Crystal & Symmetry & Theory & Unit cell volume (12 atoms) [Å³] \\
\hline
In6N4PAs & P3m1 & N12 & 223.1 \\